Computed values

r2SCAN+U gives cubic beryllium oxide [Fm-3m] a net magnetization of 0.0 μB/atom.

r2SCAN+rVV10 gives RbNpCl6 [P-31c] a net magnetization of 0.0 μB/atom.

r2SCAN+U+rVV10 predicts that orthorhombic Ag1 Br5 Cu1 Rb2 [Cmc2_1] has a net magnetization of 0.0 μB/atom.

r2SCAN+rVV10 predicts that cubic In1 O6 Sb3 [Ia-3] has a net magnetization of 0.0 μB/atom.

r²SCAN gives Ti2AlO [P63/mmc] a net magnetization of 0.0 μB/atom.

r2SCAN+rVV10 gives monoclinic Li2 Sr1 Te4 U1 [P2/m] a net magnetization of 0.0 μB/atom.

PBE0 gives L12 Mn3Ir [Pm-3m] a net magnetization of 1.0 μB/atom.

r2SCAN+rVV10 predicts that orthorhombic Cs2 Cu2 Nb1 Te4 [C222] has a net magnetization of 0.0 μB/atom.

r2SCAN+rVV10 predicts that cubic Be4 Po1 Te3 [P-43m] has a net magnetization of 0.0 μB/atom.

HSE gives orthorhombic Al1 Ga3 N4 [Pmn2_1] a net magnetization of 0.0 μB/atom.

r2SCAN+rVV10 gives tetragonal Ac1 Eu1 S2 [P4/mmm] a net magnetization of 0.0 μB/atom.

r²SCAN gives FeCo2 [P4/mmm] a net magnetization of 2.2 μB/atom.

r2SCAN+SOC gives orthorhombic Mn1 Pt7 [Cmmm] a net magnetization of 0.6 μB/atom.

r²SCAN gives orthorhombic As2 N1 V4 [Pbam] a net magnetization of 0.1 μB/atom.

r2SCAN+rVV10 predicts that monoclinic Ca1 Cl6 Pa1 [C2/m] has a net magnetization of 0.1 μB/atom.

HSE gives monoclinic silver indium molybdate [P2/c] a net magnetization of 0.0 μB/atom.